crystal; symmetry; case; method; remark; maximum S²σ/τ at 300 K [×10¹⁰ W/(m K² s)]; maximum S²σ/τ at 600 K [×10¹⁰ W/(m K² s)]; maximum S²σ/τ at 900 K [×10¹⁰ W/(m K² s)]
CuAu-I ordered In0.5Ga0.5As; P-4m2; holes; HSE06 + SOC; -; 6.2; 24; 50
tetragonal Ba3SnO5; I4/mcm; holes; r2SCAN + SOC; -; 44; 74; 87
orthorhombic YOF; Pnma; electrons; r2SCAN + SOC; -; 19; 42; 58
monoclinic BeAs2; P21/c; electrons; r2SCAN + SOC; The undoped crystal's own electrons and holes change the coefficient by 10 μV/K or more up to 10¹⁸ per cm³ at 900 K, and the second set's often at heavier doping and lower temperature too. Those values hang on the gap, and on giving electrons and holes the same relaxation time. r2SCAN usually makes a gap too narrow. HSE06 gives these bands a gap of 1.40 eV; 19; 37; 53